Calculations on Au2 Ge1 Ni1 O4 (P2/m, #10) with r²SCAN+U yield a first moment of the normalized phonon density of states of 332 cm^-1, a θ_D (from mean phonon frequency) of 637 K, a largest phonon band gap of 0 cm^-1, a vibrational zero-point energy of 61.7 meV/atom and a c_V(298 K) of 0.265 J/(g K).

With r²SCAN, we obtain for Bi1 Ir1 O8 Y2 (Cmmm, #65) a first moment of the normalized yttrium partial phonon density of states of 184 cm^-1, a first moment of the normalized bismuth partial phonon density of states of 142 cm^-1, a first moment of the normalized iridium partial phonon density of states of 202 cm^-1 and a first moment of the normalized oxygen partial phonon density of states of 413 cm^-1.

With r²SCAN+U+rVV10, we obtain for alpha-VO(SO4) a first moment of the normalized vanadium partial phonon density of states of 332 cm^-1, a first moment of the normalized sulfur partial phonon density of states of 689 cm^-1 and a first moment of the normalized oxygen partial phonon density of states of 524 cm^-1.

Calculations on B2 H4 Li2 O8 (P2_1/c, #14) with r²SCAN+rVV10 yield a first moment of the normalized lithium partial phonon density of states of 382 cm^-1, a first moment of the normalized hydrogen partial phonon density of states of 1705 cm^-1, a first moment of the normalized boron partial phonon density of states of 871 cm^-1 and a first moment of the normalized oxygen partial phonon density of states of 515 cm^-1.